DFT results

Fe2Gd2CP2 (space group C2/m) | DFT-r2SCAN | net magnetic moment: 0.00 μB per formula unit
Y3GeN2 (space group P63/mmc) | r²SCAN+rVV10 | net magnetic moment: 0.00 μB per formula unit
BiCuVO6 (space group P-1) | r²SCAN+rVV10 (remark: the magnetic order is undecided) | net magnetic moment: 0.33 μB per formula unit
AuOs3Hf4 (space group Im-3m) | DFT-r2SCAN | net magnetic moment: 0.00 μB per formula unit
Al2MgTe4 (space group R-3m) | rev-vdW-DF2 | net magnetic moment: 0.00 μB per formula unit
bismuth pentafluoride (space group I4/m) | DFT-r2SCAN | net magnetic moment: 0.00 μB per formula unit
InScTe3 (space group Cmc2_1) | r²SCAN+rVV10 | net magnetic moment: 0.00 μB per formula unit
Fe4AsPO11 (space group P1) | TM (remark: not the ground state) | net magnetic moment: 18.00 μB per formula unit
Ir2Ca2O5 (space group P4/mmm) | DFT-PBEsol (remark: another spin order may be lower) | net magnetic moment: 1.54 μB per formula unit
germanium monoselenide (space group R3m) | DFT-r2SCAN | net magnetic moment: 0.00 μB per formula unit
Pd2CoSc3Y3 (space group P-62m) | DFT-PBE | net magnetic moment: 0.00 μB per formula unit
Co5O8 (space group R-3m) | r²SCAN+U | net magnetic moment: 0.00 μB per formula unit